Ag2Zn3SiAs4 (P-3m1) by r²SCAN+rVV10 => cell volume V (10 atoms) 198.0 Å³
SnOsZr (P6̄2m, no. 189) by SevenNet-l3i5 (machine-learned potential) => cell volume V (Z = 3) 176.0 Å³
Mo₃Ta₂ (I4/mmm, no. 139) by r²SCAN => cell volume V (10 atoms) 164.4 Å³
Nb₂TaTi (Pmmm, no. 47) by LDA => cell volume V 67.10 Å³, number of formula units Z 1, volume per atom 16.78 Å³
In₃CaGeN₅ (C222₁, no. 20) by r²SCAN => cell volume V 591.6 Å³, number of atoms in the cell 40
Cd₄P₂IBr (I4̄2m, no. 121) by r²SCAN+rVV10 => cell volume V 480.6 Å³, number of atoms in the cell 16
ZnHg₂O₃ (Cmc2₁, no. 36) by r²SCAN => cell volume V 372.9 Å³, number of atoms in the cell 24
ScSiBi₄ (Cmcm, no. 63) by r²SCAN+rVV10 => cell volume V (Z = 4) 712.3 Å³, volume per atom 29.68 Å³
BaTl₄Te₃ (I4/mcm, no. 140) by r²SCAN+rVV10 => cell volume V 1112 Å³, number of atoms in the cell 32
NbMoCo2Si2 (Pmn21) by LDA => cell volume V (Z = 2) 149.0 Å³
TcZn₃Mg₁₂Te₁₆ (I4̄3m, no. 217) by r²SCANh => cell volume V 2099 Å³, number of atoms in the cell 64
Hf₄TeSe₃H₄I₄ (R3m, no. 160) by rVV10 => cell volume V (hexagonal axes) 1045 Å³, number of atoms in the cell 48
Si₃Ge₅ (P4̄3m, no. 215) by GFN1-xTB (tight binding) => cell volume V 187.4 Å³, number of atoms in the cell 8
NiLaCa₂ (P4mm, no. 99) by PET-OMat-S (machine-learned potential) => cell volume V 123.9 Å³, number of atoms in the cell 4
Al₅Ga₄Sb₉ (C2, no. 5) by r²SCAN+rVV10 => cell volume V 1039 Å³, number of atoms in the cell 36
Al₂AgCuC₂O₂Cl₈ (P1, no. 1) by rVV10 => cell volume V (Z = 1) 376.3 Å³, volume per atom 23.52 Å³